Calculated properties

aluminum arsenide AlAs; GFN1-xTB (tight binding); unit cell volume: 173.6 Å³; number of atoms in the cell: 8; volume per atom: 21.69 Å³
Rh5In6 intermetallic in Immm; r2SCAN; unit cell volume (22 atoms): 387.6 Å³